First-principles data

Q: What does DFT-r2SCAN give for Cs2ThO3 [C2/m]?
A: The Debye-averaged speed of sound is 1.96 km/s, the maximum sound velocity over all directions is 4.32 km/s, the lowest elastic wave velocity along any direction is 1.10 km/s, the longitudinal acoustic impedance of the polycrystalline aggregate is 24.8 MRayl and the minimum lattice thermal conductivity at 300 K (Cahill model) is 0.49 W/(m·K).

Task: estimate the DFT-r2SCAN result for MoBO4 [I41/amd].
Answer: Debye-averaged speed of sound 5.40 km/s, maximum sound velocity over all directions 11.70 km/s, lowest elastic wave velocity along any direction 2.58 km/s, longitudinal acoustic impedance of the polycrystalline aggregate 48.5 MRayl and minimum lattice thermal conductivity at 300 K (Cahill model) 1.66 W/(m·K)

Q: What does r2SCAN+rVV10 give for Rb2PtC2 [P-3m1]?
A: The Debye-averaged speed of sound is 1.56 km/s, the maximum sound velocity over all directions is 8.04 km/s, the lowest elastic wave velocity along any direction is 0.91 km/s, the longitudinal acoustic impedance of the polycrystalline aggregate is 18.4 MRayl and the minimum lattice thermal conductivity at 300 K (Cahill model) is 0.46 W/(m·K).

Q: What does DFT-r2SCAN give for LiFe3NiP12 [R-3] (remark: metallic, and in good metals electrons carry most of the heat)?
A: The Debye-averaged speed of sound is 5.61 km/s, the maximum sound velocity over all directions is 8.45 km/s, the lowest elastic wave velocity along any direction is 4.99 km/s, the longitudinal acoustic impedance of the polycrystalline aggregate is 36.1 MRayl and the minimum lattice thermal conductivity at 300 K (Cahill model) is 1.36 W/(m·K).